the yttrium titanium niobium silicide Y2TiNbSi2 (P-4m2) was studied in r²SCAN, where its electrons per atom (filled shells, Si 3p) equals 3.2 and its band centre from the Fermi level (filled shells, Si 3p) equals -2.33 eV.
the rubidium vanadium oxide RbV3O8 (P2_1/m) was studied in r²SCAN, where its electrons per atom (filled shells, Rb 4p) equals 6.0, its band centre from the valence band top (filled shells, Rb 4p) equals -8.01 eV, its electrons per atom (filled shells, V 3d) equals 2.9, its band centre from the valence band top (filled shells, V 3d) equals -3.14 eV, its electrons per atom (filled shells, O 2p) equals 4.7 and its band centre from the valence band top (filled shells, O 2p) equals -2.22 eV.
the nickel rhodium zinc germanide NiRh4Zn2Ge (P4/mmm) was studied in r²SCAN, where its electrons per atom (filled shells, Ge 4s) equals 1.4, its band centre from the Fermi level (filled shells, Ge 4s) equals -9.97 eV, its electrons per atom (filled shells, Ge 4p) equals 2.9 and its band centre from the Fermi level (filled shells, Ge 4p) equals -4.85 eV.
Within r2SCAN+U, the calcium copper fluoride CaCuF4 (Pnc2) is found to have an electrons per atom (filled shells, Cu 3d) of 9.1, a band centre from the valence band top (filled shells, Cu 3d) of -3.14 eV, an electrons per atom (filled shells, F 2p) of 5.8 and a band centre from the valence band top (filled shells, F 2p) of -3.01 eV.
Within r2SCAN+rVV10, Ca3MgI2Br6 (C2/m) is found to have an electrons per atom (filled shells, I 5p) of 5.7, a band centre from the valence band top (filled shells, I 5p) of -0.96 eV, an electrons per atom (filled shells, Br 4p) of 5.7 and a band centre from the valence band top (filled shells, Br 4p) of -1.69 eV.
Y4SiBr6 (Pbam) was studied in r2SCAN+rVV10, where its electrons per atom (filled shells, Y 4d) equals 1.8, its band centre from the Fermi level (filled shells, Y 4d) equals -3.28 eV, its electrons per atom (filled shells, Si 3p) equals 3.2, its band centre from the Fermi level (filled shells, Si 3p) equals -2.23 eV, its electrons per atom (filled shells, Br 4p) equals 5.4 and its band centre from the Fermi level (filled shells, Br 4p) equals -5.22 eV.
C14H12O8S4 (P-1) was studied in r2SCAN+rVV10, where its electrons per atom (filled shells, S 3p) equals 3.7 and its band centre from the valence band top (filled shells, S 3p) equals -4.94 eV.
C6H14CuO8 (P2_1/c) was studied in r2SCAN+rVV10, where its electrons per atom (filled shells, O 2p) equals 4.7 and its band centre from the valence band top (filled shells, O 2p) equals -4.44 eV.